Calculations on Bi4SnTe7 [P-3m1] (at 300 K) with r2SCAN+rVV10 yield a median free path (heat carriers) of 22 nm, a median speed (heat carriers) of 1.2 km/s and a median lifetime (heat carriers) of 17 ps.
Calculations on Ba2Cu2AsP [P-6m2] with DFT (r2SCAN) yield an elastic constant (C11) of 116 GPa, an elastic constant (C12) of 30.8 GPa, an elastic constant (C13) of 38.1 GPa, an elastic constant (C33) of 98.0 GPa and an elastic constant (C44) of 36.6 GPa.
Calculations on FeB-type titanium monosilicide with r2SCAN0 yield a volume of 14.4 Å³ per atom.
With MN12-SX, we obtain for SrN$_6$ [No. 70] (2.5 GPa) a calculated smallest direct gap of 5.100 eV.
With r2SCAN+rVV10, we obtain for PuCuGeTe$_3$ [No. 11] a mean Bader basin volume (Cu) of 14.2 Å³, a mean Bader basin volume (Pu) of 23.1 Å³, a mean Bader basin volume (Ge) of 19.1 Å³ and a mean Bader basin volume (Te) of 35.8 Å³.
With r2SCAN+rVV10, we obtain for a film of Ni(001) on corundum-structured In$_2$O$_3$(11$\bar{2}$0) (remark: this method failed a lab check: a work of adhesion's change between two substrates) a work of separation of 2.30 J/m², a work of adhesion (at most twice the metal's surface energy) of 2.30 J/m² and a contact angle of 102 degrees.
With r2SCAN+rVV10, we obtain for Sr2Sc2Sb2S [I4/mmm] a sizes of spin moments (with spin-orbit coupling, Sc) of 0.30 μB and a net spin moment (with spin-orbit coupling) of 1.49 μB per formula unit.
Calculations on Cs$_2$RbTeF [No. 123] with hybrid DFT (HSE06) yield a calculated band gap of 2.69 eV.
With DFT (r2SCAN), we obtain for CoMo$_2$B$_2$ [No. 71] a mean on site force constant (Mo) of 291 N/m, a mean on site force constant (Co) of 230 N/m and a mean on site force constant (B) of 198 N/m.
With hybrid DFT (HSE06), we obtain for the point defect S$_\text{Zn}$ in 6H-zinc sulfide [No. 186] (position 2a, x/a = 0, y/b = 0, z/c = 0) a transition level above valence band (+2/+1) of 0.42 eV, a transition level below conduction band (+2/+1) of 2.97 eV, a transition level above valence band (+1/0) of 0.56 eV, a transition level below conduction band (+1/0) of 2.83 eV, a transition level above valence band (0/-1) of 2.03 eV and a transition level below conduction band (0/-1) of 1.36 eV.
With DFT (r2SCAN), we obtain for TaHfB$_2$ [No. 38] an energy of formation of -0.83 eV per atom.
Calculations on Ag1 F4 Mn1 [P21/c] with hybrid DFT (HSE06) yield an energy of formation of -2.23 eV per atom.
Calculations on Hg0.125Zn0.875S0.1875Se0.8125/GaAs on GaAs(110) with HSE06 + SOC yield a hole barrier from the first layer into the second of -0.875 eV, a calculated first layer's gap of 1.989 eV and a calculated second layer's gap of 1.304 eV.
With r2SCAN+rVV10 shifted to the HSE06 gap, we obtain for RbRuN$_6$H$_{18}$Cl$_4$O$_8$ [No. 148] a refractive index at long wavelengths of 1.61, an electronic permittivity of 2.60, a refractive index at 589 nm of 1.63, a birefringence at long wavelengths of 0.002, a birefringence at 589 nm of 0.003 and a Abbe number of 61.
With DFT (r2SCAN), we obtain for Ru$_4$La$_2$Ge$_3$P [No. 99] a resistivity times mean free path along worst axis of 23.8 ×10⁻¹⁶ Ω m².
With DFT (r2SCAN), we obtain for LaKFr$_2$F$_6$ [No. 225] a field gradient Vzz (Fr) of 0.00 ×10²¹ V/m², a field gradient Vzz (K) of 0.00 ×10²¹ V/m², a field gradient Vzz (La) of 0.00 ×10²¹ V/m², a field gradient Vzz (F) of -1.02 ×10²¹ V/m² and a field gradient's asymmetry (F) of 0.00.
Calculations on Pd$_4$Sr$_2$Si$_3$ [No. 64] with DFT (r2SCAN) yield a colour CIELAB (L*) of 78, a colour CIELAB (a*) of 3, a colour CIELAB (b*) of 10 and a colour CIELAB (C*) of 10.
Calculations on MnMgF$_4$ [No. 65] with r2SCAN+U (remark: the magnetic order is undecided) yield a net moment of 0.83 μB per atom.
With r2SCAN+rVV10, we obtain for NpY$_3$Na$_4$Se$_8$ [No. 166] a distance to the next valence band of its spin of 0.05 eV.
With DFT (r2SCAN), we obtain for the (11-20) surface of In6MoO12 [R-3] (ending in In over O, O, In and O) an empty surface states below conduction bottom of 0.19 eV and a tensile surface stress averaged over directions of 0.3 N/m.
With r2SCAN+rVV10, we obtain for AlScPb$_2$Se$_5$ [No. 36] an energy of formation of -1.14 eV per atom.
Calculations on hole carriers in AlBaH$_5$ [No. 33] with HSE06 + SOC yield a Seebeck coefficient at 900 K (doping 1e+18 per cm³) of 656 μV/K, a Seebeck coefficient at 900 K (doping 1e+19 per cm³) of 458 μV/K, a Seebeck coefficient at 900 K (doping 1e+20 per cm³) of 264 μV/K and a Seebeck coefficient at 900 K (doping 1e+21 per cm³) of 93 μV/K.
Calculations on ErOCl [No. 166] with r2SCAN+rVV10 yield an electron mass (in the ab plane) of 0.85 m_e.
With DFT (r2SCAN), we obtain for BiPbAu$_2$ [No. 38] a resistivity times mean free path along worst axis of 13.6 ×10⁻¹⁶ Ω m².